{"compound": "K3Rh(C2O4)2Cl2·4H2O", "space_group": "C2/m", "system": "negative charge carriers (e⁻)", "method": "HSE06 + SOC", "remark": "The electrons are so heavy that they may hop rather than move in bands, which the calculation assumes", "Seebeck coefficient α for a doping density of 1e+18/cm³ at 900 K [μV/K]": -745, "Seebeck coefficient α for a doping density of 1e+19/cm³ at 900 K [μV/K]": -546, "Seebeck coefficient α for a doping density of 1e+20/cm³ at 900 K [μV/K]": -346, "Seebeck coefficient α for a doping density of 1e+21/cm³ at 900 K [μV/K]": -132}
{"compound": "AgIn2PSe2", "space_group": "I-4m2", "system": "free holes", "method": "HSE06 + SOC", "Seebeck coefficient α for a doping density of 1e+18/cm³ at 900 K [μV/K]": 522, "Seebeck coefficient α for a doping density of 1e+19/cm³ at 900 K [μV/K]": 499, "Seebeck coefficient α for a doping density of 1e+20/cm³ at 900 K [μV/K]": 310, "Seebeck coefficient α for a doping density of 1e+21/cm³ at 900 K [μV/K]": 147}
{"compound": "monoclinic lithium metatitanate", "system": "negative charge carriers (e⁻)", "method": "r2SCAN + SOC", "Seebeck coefficient α for a doping density of 1e+18/cm³ at 900 K [μV/K]": -831, "Seebeck coefficient α for a doping density of 1e+19/cm³ at 900 K [μV/K]": -633, "Seebeck coefficient α for a doping density of 1e+20/cm³ at 900 K [μV/K]": -435, "Seebeck coefficient α for a doping density of 1e+21/cm³ at 900 K [μV/K]": -242}
{"compound": "TiFeRhAl", "space_group": "F-43m", "system": "electrons", "method": "r2SCAN + SOC", "remark": "The undoped crystal's own electrons and holes change the coefficient by 10 μV/K or more up to 10¹⁸ per cm³ at 300 K, up to 10¹⁹ at 600 K and up to 10²⁰ at 900 K, and the second set's often at heavier doping and lower temperature too. Those values, of which some even have their sign reversed, hang on the gap, and on giving electrons and holes the same relaxation time. HSE06 gives these bands a gap of 1.28 eV", "Seebeck coefficient α for a doping density of 1e+18/cm³ at 900 K [μV/K]": 51, "Seebeck coefficient α for a doping density of 1e+19/cm³ at 900 K [μV/K]": 21, "Seebeck coefficient α for a doping density of 1e+20/cm³ at 900 K [μV/K]": -222, "Seebeck coefficient α for a doping density of 1e+21/cm³ at 900 K [μV/K]": -209}
{"compound": "K3VO3S", "space_group": "P21/m", "system": "electrons", "method": "HSE06 + SOC", "remark": "The electrons are so heavy that they may hop rather than move in bands, which the calculation assumes", "Seebeck coefficient α for a doping density of 1e+18/cm³ at 900 K [μV/K]": -823, "Seebeck coefficient α for a doping density of 1e+19/cm³ at 900 K [μV/K]": -625, "Seebeck coefficient α for a doping density of 1e+20/cm³ at 900 K [μV/K]": -426, "Seebeck coefficient α for a doping density of 1e+21/cm³ at 900 K [μV/K]": -227}
{"compound": "Y2GeNbN5", "space_group": "Cmc2_1", "system": "negative charge carriers (e⁻)", "method": "HSE06 + SOC", "Seebeck coefficient α for a doping density of 1e+18/cm³ at 900 K [μV/K]": -566, "Seebeck coefficient α for a doping density of 1e+19/cm³ at 900 K [μV/K]": -376, "Seebeck coefficient α for a doping density of 1e+20/cm³ at 900 K [μV/K]": -191, "Seebeck coefficient α for a doping density of 1e+21/cm³ at 900 K [μV/K]": -53}
{"compound": "K2Pt", "space_group": "Fm-3m", "system": "negative charge carriers (e⁻)", "method": "HSE06 + SOC", "Seebeck coefficient α for a doping density of 1e+18/cm³ at 900 K [μV/K]": -671, "Seebeck coefficient α for a doping density of 1e+19/cm³ at 900 K [μV/K]": -473, "Seebeck coefficient α for a doping density of 1e+20/cm³ at 900 K [μV/K]": -280, "Seebeck coefficient α for a doping density of 1e+21/cm³ at 900 K [μV/K]": -120}
{"compound": "Ba2GaTaO6", "space_group": "Fm-3m", "system": "free holes", "method": "HSE06 + SOC", "Seebeck coefficient α for a doping density of 1e+18/cm³ at 900 K [μV/K]": 858, "Seebeck coefficient α for a doping density of 1e+19/cm³ at 900 K [μV/K]": 660, "Seebeck coefficient α for a doping density of 1e+20/cm³ at 900 K [μV/K]": 462, "Seebeck coefficient α for a doping density of 1e+21/cm³ at 900 K [μV/K]": 265}
{"compound": "KNdTe2", "space_group": "R-3m", "system": "free holes", "method": "r2SCAN + SOC", "Seebeck coefficient α for a doping density of 1e+18/cm³ at 900 K [μV/K]": 576, "Seebeck coefficient α for a doping density of 1e+19/cm³ at 900 K [μV/K]": 383, "Seebeck coefficient α for a doping density of 1e+20/cm³ at 900 K [μV/K]": 204, "Seebeck coefficient α for a doping density of 1e+21/cm³ at 900 K [μV/K]": 82}
{"compound": "low-temperature La2WO6", "system": "negative charge carriers (e⁻)", "method": "HSE06", "remark": "The electrons are so heavy that they may hop rather than move in bands, which the calculation assumes", "Seebeck coefficient α for a doping density of 1e+18/cm³ at 900 K [μV/K]": -795, "Seebeck coefficient α for a doping density of 1e+19/cm³ at 900 K [μV/K]": -596, "Seebeck coefficient α for a doping density of 1e+20/cm³ at 900 K [μV/K]": -398, "Seebeck coefficient α for a doping density of 1e+21/cm³ at 900 K [μV/K]": -199}
{"compound": "TiSn3O8", "space_group": "Immm", "system": "negative charge carriers (e⁻)", "method": "r2SCAN + SOC", "Seebeck coefficient α for a doping density of 1e+18/cm³ at 900 K [μV/K]": -731, "Seebeck coefficient α for a doping density of 1e+19/cm³ at 900 K [μV/K]": -532, "Seebeck coefficient α for a doping density of 1e+20/cm³ at 900 K [μV/K]": -336, "Seebeck coefficient α for a doping density of 1e+21/cm³ at 900 K [μV/K]": -153}
{"compound": "Ca4GeN4", "space_group": "P2_1/c", "system": "negative charge carriers (e⁻)", "method": "r2SCAN + SOC", "Seebeck coefficient α for a doping density of 1e+18/cm³ at 900 K [μV/K]": -523, "Seebeck coefficient α for a doping density of 1e+19/cm³ at 900 K [μV/K]": -327, "Seebeck coefficient α for a doping density of 1e+20/cm³ at 900 K [μV/K]": -148}
{"compound": "NaBrO3", "space_group": "P213", "system": "holes", "method": "HSE06 + SOC", "remark": "The holes are so heavy that they may hop rather than move in bands, which the calculation assumes", "Seebeck coefficient α for a doping density of 1e+18/cm³ at 900 K [μV/K]": 837, "Seebeck coefficient α for a doping density of 1e+19/cm³ at 900 K [μV/K]": 638, "Seebeck coefficient α for a doping density of 1e+20/cm³ at 900 K [μV/K]": 439, "Seebeck coefficient α for a doping density of 1e+21/cm³ at 900 K [μV/K]": 237}
{"compound": "Cu3NbSe2S2", "space_group": "Cmm2", "system": "negative charge carriers (e⁻)", "method": "HSE06 + SOC", "Seebeck coefficient α for a doping density of 1e+18/cm³ at 900 K [μV/K]": -740, "Seebeck coefficient α for a doping density of 1e+19/cm³ at 900 K [μV/K]": -542, "Seebeck coefficient α for a doping density of 1e+20/cm³ at 900 K [μV/K]": -344, "Seebeck coefficient α for a doping density of 1e+21/cm³ at 900 K [μV/K]": -154}
{"compound": "8H-zinc sulfide", "system": "negative charge carriers (e⁻)", "method": "r2SCAN + SOC", "Seebeck coefficient α for a doping density of 1e+18/cm³ at 900 K [μV/K]": -440, "Seebeck coefficient α for a doping density of 1e+19/cm³ at 900 K [μV/K]": -250, "Seebeck coefficient α for a doping density of 1e+20/cm³ at 900 K [μV/K]": -94}
{"compound": "PdSe6Br2", "space_group": "P-1", "system": "negative charge carriers (e⁻)", "method": "HSE06 + SOC", "Seebeck coefficient α for a doping density of 1e+18/cm³ at 900 K [μV/K]": -745, "Seebeck coefficient α for a doping density of 1e+19/cm³ at 900 K [μV/K]": -547, "Seebeck coefficient α for a doping density of 1e+20/cm³ at 900 K [μV/K]": -349, "Seebeck coefficient α for a doping density of 1e+21/cm³ at 900 K [μV/K]": -150}
{"compound": "ζ-vanadium pentoxide", "system": "free holes", "method": "HSE06 + SOC", "remark": "The holes are so heavy that they may hop rather than move in bands, which the calculation assumes", "Seebeck coefficient α for a doping density of 1e+18/cm³ at 900 K [μV/K]": 777, "Seebeck coefficient α for a doping density of 1e+19/cm³ at 900 K [μV/K]": 579, "Seebeck coefficient α for a doping density of 1e+20/cm³ at 900 K [μV/K]": 380, "Seebeck coefficient α for a doping density of 1e+21/cm³ at 900 K [μV/K]": 179}
{"compound": "kalicinite (potassium bicarbonate)", "system": "negative charge carriers (e⁻)", "method": "HSE06 + SOC", "Seebeck coefficient α for a doping density of 1e+18/cm³ at 900 K [μV/K]": -618, "Seebeck coefficient α for a doping density of 1e+19/cm³ at 900 K [μV/K]": -420, "Seebeck coefficient α for a doping density of 1e+20/cm³ at 900 K [μV/K]": -228, "Seebeck coefficient α for a doping density of 1e+21/cm³ at 900 K [μV/K]": -89}
{"compound": "CuGa2AsS2", "space_group": "I-4m2", "system": "free holes", "method": "r2SCAN + SOC", "remark": "The undoped crystal's own electrons and holes change the coefficient by 10 μV/K or more up to 10¹⁹ per cm³ at 600 K and up to 10¹⁹ at 900 K, and the second set's often at heavier doping and lower temperature too. Those values, of which some even have their sign reversed, hang on the gap, and on giving electrons and holes the same relaxation time. r2SCAN usually makes a gap too narrow. HSE06 gives these bands a gap of 1.14 eV", "Seebeck coefficient α for a doping density of 1e+18/cm³ at 900 K [μV/K]": -115, "Seebeck coefficient α for a doping density of 1e+19/cm³ at 900 K [μV/K]": 166, "Seebeck coefficient α for a doping density of 1e+20/cm³ at 900 K [μV/K]": 326, "Seebeck coefficient α for a doping density of 1e+21/cm³ at 900 K [μV/K]": 158}
{"compound": "lithium hexafluoroarsenate (LiAsF6)", "space_group": "R-3", "system": "negative charge carriers (e⁻)", "method": "r2SCAN + SOC", "Seebeck coefficient α for a doping density of 1e+18/cm³ at 900 K [μV/K]": -662, "Seebeck coefficient α for a doping density of 1e+19/cm³ at 900 K [μV/K]": -464, "Seebeck coefficient α for a doping density of 1e+20/cm³ at 900 K [μV/K]": -270, "Seebeck coefficient α for a doping density of 1e+21/cm³ at 900 K [μV/K]": -105}
{"compound": "terbium trihydride (TbH3)", "space_group": "P-3c1", "system": "negative charge carriers (e⁻)", "method": "r2SCAN + SOC", "remark": "The undoped crystal's own electrons and holes change the coefficient by 10 μV/K or more up to 10¹⁹ per cm³ at 300 K, up to 10¹⁹ at 600 K and up to 10²⁰ at 900 K, and the second set's often at heavier doping and lower temperature too. Those values, of which some even have their sign reversed, hang on the gap, and on giving electrons and holes the same relaxation time. r2SCAN can close a real gap. In the DFT code and without spin-orbit coupling, HSE06 gives these bands a gap of 0.27 eV", "Seebeck coefficient α for a doping density of 1e+18/cm³ at 900 K [μV/K]": 12, "Seebeck coefficient α for a doping density of 1e+19/cm³ at 900 K [μV/K]": -17, "Seebeck coefficient α for a doping density of 1e+20/cm³ at 900 K [μV/K]": -124}
{"compound": "ordered InTe0.5Se0.5", "space_group": "P-6m2", "system": "negative charge carriers (e⁻)", "method": "r2SCAN + SOC", "remark": "The undoped crystal's own electrons and holes change the coefficient by 10 μV/K or more up to 10¹⁸ per cm³ at 600 K and up to 10¹⁹ at 900 K, and the second set's often at heavier doping and lower temperature too. Those values hang on the gap, and on giving electrons and holes the same relaxation time. r2SCAN usually makes a gap too narrow. HSE06 gives these bands a gap of 0.59 eV", "Seebeck coefficient α for a doping density of 1e+18/cm³ at 900 K [μV/K]": -137, "Seebeck coefficient α for a doping density of 1e+19/cm³ at 900 K [μV/K]": -175, "Seebeck coefficient α for a doping density of 1e+20/cm³ at 900 K [μV/K]": -79}
{"compound": "magnesium molybdate (MgMoO4)", "space_group": "I4_1/amd", "system": "free holes", "method": "r2SCAN + SOC", "Seebeck coefficient α for a doping density of 1e+18/cm³ at 900 K [μV/K]": 899, "Seebeck coefficient α for a doping density of 1e+19/cm³ at 900 K [μV/K]": 700, "Seebeck coefficient α for a doping density of 1e+20/cm³ at 900 K [μV/K]": 502, "Seebeck coefficient α for a doping density of 1e+21/cm³ at 900 K [μV/K]": 304}
{"compound": "CaYCuTe3", "space_group": "P2_1/m", "system": "free holes", "method": "r2SCAN + SOC", "remark": "The undoped crystal's own electrons and holes change the coefficient by 10 μV/K or more up to 10¹⁸ per cm³ at 600 K and up to 10¹⁹ at 900 K, and the second set's often at heavier doping and lower temperature too. Those values, of which some even have their sign reversed, hang on the gap, and on giving electrons and holes the same relaxation time. r2SCAN usually makes a gap too narrow. HSE06 gives these bands a gap of 0.92 eV", "Seebeck coefficient α for a doping density of 1e+18/cm³ at 900 K [μV/K]": -59, "Seebeck coefficient α for a doping density of 1e+19/cm³ at 900 K [μV/K]": 251, "Seebeck coefficient α for a doping density of 1e+20/cm³ at 900 K [μV/K]": 238, "Seebeck coefficient α for a doping density of 1e+21/cm³ at 900 K [μV/K]": 73}